First-principles data

monoclinic Al1 B1 N1 P1 [Cm] | PET-OMAD-S (machine-learned potential) | cell volume 187.6 Å³ | number of atoms in the cell 16
antifluorite lithium oxide | PET-OMAD-S (machine-learned potential) | conventional cell volume (12 atoms) 96.03 Å³ | volume per atom 8.002 Å³
delta′-niobium nitride | DFT-PBE | cell volume V 42.85 Å³ | number of atoms in the cell 4
tetragonal Br1 Cu1 I1 O2 Sr2 [I4mm] | SevenNet-0 (machine-learned potential) (remark: doubtful: it relaxed to a cell whose proportions differ from the given one's by over 8%) | unit cell volume (Z = 2) 342.5 Å³ | volume per atom 24.47 Å³
rhombohedral In2S3 (indium(III) sulfide) [R-3m] | r2SCAN+D3(BJ) | unit cell volume (hexagonal axes) 362.5 Å³ | number of formula units Z 3
orthorhombic B2 C1 Er1 [Pmma] | PET-OMat-S (machine-learned potential) | unit cell volume (Z = 2) 87.27 Å³
trigonal Ho2 In3 Zn1 [P3m1] | DFT-r2SCAN | conventional cell volume 141.1 Å³ | number of atoms in the cell 6
BaEu2Ir4Si16 [I4/mmm] | PBE+U | conventional cell volume 847.8 Å³ | number of atoms in the cell 46
monoclinic Co2 Pd1 Pt1 Si4 [Pm] | MACE-MPA-0 (machine-learned potential) | volume of the unit cell 106.3 Å³ | number of formula units Z 1 | volume per atom 13.29 Å³
tetragonal As2 Si1 Sr1 [I-42d] | DFT-r2SCAN | unit-cell volume (Z = 4) 407.8 Å³ | volume per atom 25.49 Å³
GeSi3C3Sn [R3m] | DFT-HSE06 | volume of the unit cell (hexagonal axes) 334.8 Å³ | number of formula units Z 3
Ca3Ni2In3 [C2/m] | DFT-r2SCAN | conventional cell volume 378.9 Å³ | number of formula units Z 2
scheelite-type europium(II) molybdate | DFT-r2SCAN | unit-cell volume 332.9 Å³ | number of formula units Z 4
rhombohedral Al1 Cu2 In1 O4 [R-3m] | DFT-PBEsol | unit cell volume (hexagonal axes) 563.1 Å³ | number of formula units Z 6
WSeTe [C2/m] | r2SCAN+D3(BJ) | unit cell volume (12 atoms) 285.0 Å³
monoclinic Ca1 Sc5 V3 [P2_1/c] | DFT-r2SCAN | volume of the conventional unit cell (Z = 8) 1610 Å³
trigonal Mo1 P2 V1 [P-3m1] | DFT-r2SCAN | volume of the conventional unit cell 55.25 Å³ | number of atoms in the cell 4
orthorhombic Hf2 N2 Se1 [Immm] | DFT-r2SCAN | unit cell volume 173.4 Å³ | number of formula units Z 2
tetragonal Au2 Rh1 Ta1 [P4/mmm] | DFT-r2SCAN | unit cell volume (Z = 1) 65.62 Å³
tetragonal Cu1 Ta1 [P4/mmm] | DFT-r2SCAN | conventional cell volume (2 atoms) 29.63 Å³ | volume per atom 14.81 Å³
tetragonal Pt1 Rh2 Y1 Zr2 [I4/mmm] | PET-MAD-S 1.6 (machine-learned potential) | volume of the unit cell 456.9 Å³ | number of atoms in the cell 24 | volume per atom 19.04 Å³
B1 zinc oxide | rigid-ion Morse (force field) | unit cell volume (8 atoms) 72.43 Å³
rhombohedral Br8 Mn3 Rb2 [R-3m] | r2SCAN+U+rVV10 | volume of the unit cell (hexagonal axes, Z = 3) 1279 Å³
monoclinic Ge1 N3 P1 [Cc] | DFT-r2SCAN | cell volume V (20 atoms) 239.8 Å³
orthorhombic F6 Fr1 In1 Ni1 [Imma] | r2SCAN+U | cell volume 616.3 Å³ | number of atoms in the cell 36 | volume per atom 17.12 Å³
orthorhombic Al1 La1 Lu2 O6 [Pmn2_1] | DFT-PBEsol | unit-cell volume 260.4 Å³ | number of atoms in the cell 20 | volume per atom 13.02 Å³
Hf2Zr7 [P-62m] | DFT-r2SCAN | volume of the conventional unit cell (9 atoms) 208.0 Å³ | volume per atom 23.11 Å³
tetragonal C1 Hf1 N1 Ti1 [P4/mmm] | PET-OMat-S (machine-learned potential) | unit cell volume (4 atoms) 44.22 Å³ | volume per atom 11.06 Å³
tetragonal Ag2 La1 Sn2 [I4/mmm] | DFT-r2SCAN | conventional cell volume 246.7 Å³ | number of atoms in the cell 10
rhombohedral Lu1 S2 Y1 [R-3m] | DFT-r2SCAN | unit cell volume (hexagonal axes) 242.2 Å³ | number of atoms in the cell 12
orthorhombic Ni6 Sb1 W1 [Pmm2] | DFT-r2SCAN | volume of the conventional unit cell 96.16 Å³ | number of atoms in the cell 8
β′-TiNi2Al | RPBE | volume of the conventional unit cell 210.9 Å³ | number of atoms in the cell 16 | volume per atom 13.18 Å³